Task: estimate the PET-OMat-S (machine-learned potential) result for cubic CrPd12 (space group Im-3) (remark: not the ground state).
Answer: unit cell volume 402.8 Å³, number of atoms in the cell 26 and volume per atom 15.49 Å³

Q: What does r2SCAN+U give for PbNi7B16O32 (space group C2)?
A: The unit cell volume (112 atoms) is 903.8 Å³.

Task: estimate the r2SCAN+rVV10 result for cubic Ge3As4 (space group P-43m).
Answer: unit-cell volume 160.5 Å³ and number of formula units Z 1

Q: What does r2SCAN+rVV10 give for monoclinic CsKPt2Te4 (space group Cm)?
A: The volume of the conventional unit cell is 513.3 Å³ and the number of formula units Z is 2.